DFT results

formula; space group; system; method; remark; result
Bi₅La₆Se; C2/m, no. 12; -; r2SCAN+rVV10; -; V/N 35.0 Å³/atom
AlCo₂Mn; P4/mmm, no. 123; cadmium incorporated on the aluminum sublattice (Cd_Al), 1 in 8; PBEsol+DMFT; -; "largest persistent d-electron local moment in the paramagnet 3.264 μB; max. d-shell μ_inst 3.479 μB"
Rh₂SY₆; P2₁/c, no. 14; -; DFT-r2SCAN; -; "plasma energy ħω_p 1.73 eV; rms electron group velocity at E_F 1.76 ×10⁵ m/s; electrical resistivity times electron MFP 31.8 ×10⁻¹⁶ Ω m²; ħω_p,min 1.47 eV; Drude plasma energy (maximum over directions) 1.96 eV; ρ_0λ along the best axis 25.6 ×10⁻¹⁶ Ω m²"
AgBiCr₂O₈; I4̄, no. 82; tungsten incorporated on the chromium sublattice (W_Cr) (site 1 of 2), 1 in 8; DFT-r2SCAN; -; "lattice parameter along the a axis 5.103 Å; cell length c 11.62 Å; mean dopant-site bond length (CN = 4) 1.785 Å; ΔV/V (per-atom volumes) 1.321 %"
ε1-Cu3Ge; Pmmn; -1.5% biaxial strain in the (001) plane; DFT-r2SCAN; without LO-TO splitting; highest-frequency Γ mode without LO–TO splitting 254 cm-1
Mg3Pd2Ga4; C2/m; -; DFT-r2SCAN; -; "elastic constant C11 140 GPa; elastic constant C12 40.5 GPa; elastic constant C13 60.5 GPa; elastic constant C22 169 GPa; elastic constant C23 85.8 GPa; elastic constant C33 126 GPa"
LiMnRu₂; R3̄m, no. 166; at 3 GPa; DFT-r2SCAN; -; net magnetization 0.00 μ_B/atom
MoO₆SiV₂; P1, no. 1; -; r2SCAN+U; -; "hole eff. mass (9° from ab-plane normal) 2.8 m0; hole band mass in a direction inclined at 9° to [100] 5.2 m0; m_h* (20° from b*) 7.5 m0"
Ge₃N₈Si₂Sn; C2/m, no. 12; -; DFT-PBEsol; -; "calculated largest energy gap near the Fermi level 1.666 eV; calculated gap between the highest occupied and lowest unoccupied levels 1.666 eV"
Cs₄H₆Zn; Cm, no. 8; -; r2SCAN+rVV10; -; "formation energy relative to the convex hull 57 meV per atom; cohesive energy per atom 1.99 eV per atom; density 3.58 g/cm3"
FeMoPt₄; C2/m, no. 12; -; DFT-r2SCAN; -; "n(Mo 4d) per atom summed over filled states 5.2; DOS-weighted average of E − E_F over occupied Mo 4d states -3.13 eV; n(Fe 3d) per atom summed over filled states 6.4; DOS-weighted average of E − E_F over occupied Fe 3d states -3.61 eV; n(Pt 5d) per atom summed over filled states 8.9; DOS-weighted average of E − E_F over occupied Pt 5d states -3.78 eV"
AlRuY₂; P4/mmm, no. 123; -; DFT-r2SCAN; -; V/N 21.7 Å³/atom
F₉Rb₅Th; Cmc2₁, no. 36; -; DFT-r2SCAN; -; V/N 20.0 Å³/atom
Sr2Au; I4/mcm; -; SCAN; -; V/N 35.3 Å³/atom
GeLaRbSe₄; P2₁, no. 4; -; r2SCAN+rVV10; -; "rubidium electric field gradient (V_zz) 2.43 ×10²¹ V/m²; rubidium electric field gradient (EFG) asymmetry parameter 0.43; absolute value of eQV_zz/h at the rubidium nucleus 7.86 MHz; frequency of the uppermost Rb NQR line 4.05 MHz; lanthanum electric field gradient (V_zz) -6.62 ×10²¹ V/m²; lanthanum electric field gradient (EFG) asymmetry parameter 0.48"
PdAu2Sn4; R-3m; -; DFT-PBEsol; -; "D(E) averaged from about 0.2 eV below to about 0.2 eV above E_F 0.421 states/eV per atom; shear modulus (VRH average) 19.73 GPa; Hill Young's modulus E_H 55.12 GPa; single-crystal elastic constant C11 114.4 GPa; single-crystal elastic constant C12 79.21 GPa; single-crystal elastic constant C13 71.38 GPa"